Simulation summary

Q: What does r²SCAN+rVV10 give for a (211) slab of B2 cobalt aluminide (space group Pm-3m, #221)?
A: The surface energy is 2.99 J m-2.

Task: estimate the DFT-r2SCAN result for the (010) surface of Cd3UO6 (space group P21/c).
Answer: surface energy 0.91 J m-2

Task: estimate the DFT-r2SCAN result for the (111) surface of B2 AuZn (space group Pm-3m) (ending in half a plane of Zn over Au).
Answer: surface energy 1.00 J m-2

Task: estimate the DFT-r2SCAN result for the (110) surface of Al2HfO5 (space group Cmcm).
Answer: surface energy 1.30 J m-2

Q: What does DFT-r2SCAN give for a (103) slab of PdCu5Al2 (space group P4/mmm, #123)?
A: The surface energy is 1.59 J m-2.

Q: What does DFT-r2SCAN give for a (001) slab of Pr2Tl (space group Pmmn, #59) (Tl termination above Pr)?
A: The surface energy is 0.94 J m-2.

Q: What does r²SCAN+rVV10 give for the (10-1) surface of B2SO6 (space group C2)?
A: The surface energy is 1.03 J m-2.

Q: What does DFT-r2SCAN give for a (100) slab of β-barium tetraborate (2 O termination above 2 B)?
A: The surface energy is 0.87 J m-2.

Q: What does r²SCAN+rVV10 give for a (001) slab of Hg8AlSbSi2Te16 (space group P-4, #81)?
A: The surface energy is 0.32 J m-2.

Task: estimate the DFT-r2SCAN result for the (11-1) surface of Cu2Al2Se3S (space group C2).
Answer: surface energy 0.51 J m-2

Q: What does DFT-r2SCAN give for a (011) slab of Ga3AlO6 (space group P-1, #2) (Ga termination above O)?
A: The surface energy is 1.18 J m-2.

Task: estimate the r²SCAN+rVV10 result for a (210) slab of carbon monoxide (space group Pnma, #62).
Answer: surface energy 0.05 J m-2

Task: estimate the DFT-r2SCAN result for a (0001) slab of HfTa4C4As (space group P6_3/mmc, #194).
Answer: surface energy 1.37 J m-2

Q: What does DFT-r2SCAN give for a (011) slab of Y3Ni4 (space group Cmcm, #63)?
A: The surface energy is 1.35 J m-2.

Q: What does DFT-r2SCAN give for a (110) slab of Ca2PbSnSi2O10 (space group P-1, #2)?
A: The surface energy is 0.77 J m-2.

Task: estimate the DFT-r2SCAN result for the (21-34) surface of Pr3HoO6 (space group R-3).
Answer: surface energy 1.16 J m-2